Computed values

tetragonal LiCe₂CuO₂Te₂ (No. 115)
functional: r²SCAN
electric field gradient V_zz at Li: 0.00 ×10²¹ V/m²
electric field gradient V_zz at Cu: -0.62 ×10²¹ V/m²
asymmetry parameter η of the Cu EFG tensor: 0.00
absolute value of the nuclear quadrupole coupling constant of copper: 3.28 MHz
max. NQR freq. (Cu): 1.64 MHz
electric field gradient V_zz at Te: -11.6 ×10²¹ V/m²

Ti2MoSi6 (C222)
functional: r²SCAN
bare Drude plasma energy: 3.67 eV
lowest unscreened intraband plasma energy over electric-field directions: 3.51 eV
lowest plasmon energy ħω_pl: 20.17 eV
solar-weighted absorptance of an optically thick sample: 50 %
fraction of daylight transmitted by a 10-nm-thick film: 21 %
bandwidth of hyperbolic dispersion: 0.00 eV

monoclinic Ru₂Re(NH₃)₁₀Cl₁₀ (No. 12)
functional: r²SCAN+rVV10
mean net atomic charge of Ru from Bader analysis: 1.36 e
mean net atomic charge of Re from Bader analysis: 1.83 e
mean net atomic charge of N from Bader analysis: -1.13 e
mean net atomic charge of H from Bader analysis: 0.43 e
mean net atomic charge of Cl from Bader analysis: -0.62 e

K2Mg(SO4)2·2H2O (P-1)
functional: r²SCAN
absolute value of the nuclear quadrupole coupling constant of magnesium: 6.31 MHz
max. NQR freq. (Mg): 1.74 MHz
electric field gradient V_zz at S: -1.70 ×10²¹ V/m²
asymmetry parameter η of the S EFG tensor: 0.01
absolute value of the nuclear quadrupole coupling constant of sulfur: 2.86 MHz
max. NQR freq. (S): 1.43 MHz

tetragonal Y₃ScIr₄ (No. 123)
functional: r²SCAN
R at λ = 450 nm: 31 %
R at λ = 550 nm: 53 %
R at λ = 633 nm: 66 %
R at λ = 650 nm: 67 %

monoclinic Tl₃Co₂F₇ (No. 5)
functional: r²SCAN+U+rVV10
E_hull: 1 meV atom⁻¹
theoretical density: 7.84 g/cm³
spin-orbit-corrected formation energy per atom: -2.098 eV per atom

CdTe, pair made of a Cl atom occupying a Te lattice site and H at an interstitial site
functional: HSE
complex binding energy (positive means attraction) for p-type limit, E_F = E_v: -0.30 eV
complex binding energy (positive means attraction) for E_F = E_v + E_g/2: 0.00 eV
complex binding energy (positive means attraction) for n-type limit, E_F = E_c: 1.16 eV
complex binding energy (positive means attraction) for neutral defects: 1.51 eV

NbRhSn half-Heusler
functional: r²SCAN + spin-orbit coupling
remark: The undoped crystal's own electrons and holes change the coefficient by 10 μV/K or more up to 10¹⁹ per cm³ at 900 K, and the second set's often at heavier doping and lower temperature too. Those values hang on the gap, and on giving electrons and holes the same relaxation time. HSE06 gives these bands a gap of 1.28 eV
intrinsic carrier conc. (T = 600 K): 2.4e+16 cm⁻³
intrinsic carrier conc. (T = 900 K): 9.9e+17 cm⁻³

monoclinic ZnSnSbAs (No. 9)
functional: r²SCAN+rVV10
remark: without LO-TO splitting
top zone-centre optical mode: 237 cm-1

KScIn2Cl6 (R-3)
functional: r²SCAN+rVV10 shifted to the HSE06 gap
absorption threshold for vertical transitions at α = 1 μm⁻¹: 4.10 eV
theoretical E_onset − E_g: 0.02 eV
absorption threshold for vertical transitions at α = 10 μm⁻¹: 4.16 eV
589 nm absorption coefficient due to k-conserving transitions: 0.00 per μm
ideal PCE at 0.5 μm absorber thickness (direct transitions only): 0.0 %

cubic BaF₂(111)/face-centered cubic Ag(111)
functional: r²SCAN+rVV10
remark: this method missed its lab check
bulk static ε_zz of the film material (z along the film normal): 7.33
clamped-ion bulk permittivity of the film material in the film thickness direction: 2.30

monoclinic Zr₂NbSe₄ (No. 12)
functional: r²SCAN
mean Zr Bader volume: 14.4 Å³
mean Nb Bader volume: 15.9 Å³
mean Se Bader volume: 27.9 Å³

tetragonal Y₄ScIn₅ (No. 123)
functional: r²SCAN
rigidity modulus: 24.5 GPa
Young's modulus E: 65.2 GPa
Poisson's ratio σ: 0.33
theoretical density: 6.32 g/cm³
hydrostatic bulk modulus: 63.3 GPa
universal anisotropy index A^U: 5.6

rhombohedral Sc₄Cu₂GaAl (No. 166)
functional: r²SCAN
electronic DOS at the Fermi energy: 0.59 per eV per atom

tetragonal SmRu₂Ge₂ (No. 139)
functional: r²SCAN
interband part of Im ε(ω) at a photon energy of 0.5 eV: 32
interband part of Im ε(ω) at a photon energy of 0.75 eV: 31
interband part of Im ε(ω) at a photon energy of 1 eV: 16
interband part of Im ε(ω) at a photon energy of 1.25 eV: 12
interband part of Im ε(ω) at a photon energy of 1.5 eV: 11
interband part of Im ε(ω) at a photon energy of 2 eV: 16

orthorhombic MgSiO₃ (No. 72)
functional: PET-OMat-S (machine-learned potential)
lowest optical phonon frequency at Γ (imaginary shown as negative): 23.95 cm-1